Computed values

formula	space group	functional	result
HfIrZn	Pnma	r2SCAN meta-GGA	unit cell volume (Z = 4) 201.5 Å³
Lu3AlN	Pm-3m	r2SCAN meta-GGA	unit cell volume (Z = 1) 97.85 Å³; volume per atom 19.57 Å³
Zn3GaAl5	P3m1	r2SCAN meta-GGA	unit cell volume (Z = 1) 140.2 Å³
Mn2BiTe	P-6m2	r2SCAN meta-GGA	volume of the conventional unit cell 98.20 Å³; number of atoms in the cell 4
BaCaNi	P2_1/m	r²SCAN+rVV10	unit cell volume (Z = 2) 206.9 Å³
AlB2-type uranium diboride	-	AM05	unit cell volume (Z = 1) 31.95 Å³; volume per atom 10.65 Å³
BaZr(BO3)2	R-3c	r²SCAN+rVV10	volume of the unit cell (hexagonal axes) 778.2 Å³; number of formula units Z 6
calcium zirconate (CaZrO3)	Cmcm	GGA-PBEsol	cell volume V 516.8 Å³; number of atoms in the cell 40
Ba2Pd2Pb	P4/mbm	r2SCAN meta-GGA	cell volume V (10 atoms) 289.2 Å³; volume per atom 28.92 Å³
strontium zirconate (SrZrO3)	R-3	optB88-vdW	cell volume (hexagonal axes) 453.4 Å³; number of atoms in the cell 30; volume per atom 15.11 Å³
Sc4Pd3Au	Pm	MACE-MPA-0 (machine-learned potential)	volume of the conventional unit cell (Z = 1) 156.0 Å³
Fr2KZnF6	Fm-3m	r2SCAN meta-GGA	unit cell volume (40 atoms) 756.0 Å³